Simulation summary

[r²SCAN+rVV10] AgIn2AsTe2 (I-4m2, #119): magnetic moment = 0.00 μB/formula unit
[DFT (r2SCAN)] Sb2Se2S (P21/m, #11): magnetic moment = 0.00 μB/formula unit
[r²SCAN+rVV10] PtSnO4(CO2) (I4/m, #87): net magnetic moment = 0.00 μB/formula unit
[rVV10] Re2SSeTe2 (P3m1) (remark: doubtful): magnetic moment = 0.26 μB per formula unit
[DFT (r2SCAN)] YNiIr4 (P6/mmm, #191): net moment per formula unit = 0.00 μB
[DFT (PBE)] Rb2PtS2 (Immm, #71): net moment per formula unit = 0.00 μB
[DFT (r2SCAN)] CoGa6Ge2 (P-62m, #189): net moment = 0.00 μB/formula unit
[DFT (PBEsol)] TaVCo2Sb2 (P-4m2, #115) (remark: another spin order may be lower): total magnetic moment = 1.99 μB/formula unit
[r²SCAN+rVV10] CrSiTe3 (R-3, #148): magnetic moment per formula unit = 3.0 μB
[r²SCAN+rVV10] Tl4Au3Te4 (C2/m, #12): net magnetic moment = 0.00 μB/formula unit
[DFT (r2SCAN)] La3In2 (P4/mbm, #127): total spin moment = 0.00 μB/formula unit
[DFT (r2SCAN)] Ta4Nb4V (I4/mmm, #139): total magnetic moment per formula unit = 0.00 μB
[r²SCAN+rVV10] CsCrI3 (Pnnm, #58): total spin moment = 0.00 μB/formula unit
[DFT (r2SCAN)] ThPa2Hf2P5 (R3m, #160): net magnetic moment = 0.00 μB per formula unit
[RPBE] A15 V3Sn: net magnetic moment = 0.00 μB per formula unit
[DFT (r2SCAN)] LiAlH4 (P-42c): magnetic moment = 0.00 μB per formula unit